formula & space group & method & result \\
\hline
KSr2TcO5 & Immm & DFT-r2SCAN & ΔE_hull 42 meV/atom; energy of cohesion 5.13 eV/atom; DOS at EF 0.30 per eV per atom; bare Sommerfeld coefficient 6.30 mJ/(mol K²); density 4.77 g/cm³ \\
CaAu10Zn2 & Fmmm & DFT-r2SCAN & ΔE_hull 22 meV/atom; energy of cohesion 3.29 eV/atom; DOS at EF 0.27 per eV per atom; bare Sommerfeld coefficient 8.2 mJ/(mol K²); density 14.9 g/cm³; spin-orbit-corrected formation energy per atom -0.274 eV/atom \\